Calculated properties

According to PBEsol, TaVCo3Cu in R3m has a ΔEf of -0.05 eV/atom.

At the HSEsol level, SbBr₃ in #162 shows a theoretical smallest valence-to-conduction band gap at the same k-point of 2.688 eV.